Calculated properties

We ran PET-OMat-S (machine-learned potential) on AgCuIn2Se4 (Ama2) and found that its cell volume V is 872.0 Å³ and its number of atoms in the cell is 32. We ran r²SCAN on NiIr3 intermetallic (P4/mmm, No. 123) and found that its cell volume (Z = 1) is 53.25 Å³. When Ba3CaBi2O9 (Immm) is calculated with r²SCAN, the cell volume (60 atoms) is 950.4 Å³. We ran r2SCAN+rVV10 on the rubidium potassium gallium antimonide RbK2GaSb2 (Ibam, No. 72) and found that its conventional cell volume is 925.9 Å³, its number of atoms in the cell is 24 and its volume per atom is 38.58 Å³.